formula; symmetry; theory; remark; magnetic moment per formula unit [μB]
orthorhombic Pb3Hf2O10; Pca2_1; DFT (r2SCAN); -; 0.00
TaNb2O5; P-1; DFT (r2SCAN); the magnetic order is undecided; 0.18
hexagonal ZrRhSb; P6_3mc; DFT (r2SCAN); -; 0.00
Bi2Co2Ga2O9; Pbam; r2SCAN+U; -; 0.00
tetragonal NaFeS2; I-42d; DFT (r2SCAN); -; 0.00
Ac3Te2Se2; I213; r2SCAN+rVV10; -; 0.00
tetragonal Bi2O2Se; I4/mmm; DFT (r2SCAN); -; 0.00
monoclinic LaYSiS5; C2/c; r2SCAN+rVV10; -; 0.00
trigonal BaOsPtO6; P-31c; r2SCAN-L; another spin order may be lower; 2.00
rhombohedral La2GeS; R-3m; DFT (r2SCAN); -; 0.00
cubic Bi2Mn2O7; Fd-3m; r2SCAN+U; -; 0.00
tetragonal TaNbNi6; P4/mmm; DFT (r2SCAN); -; 0.00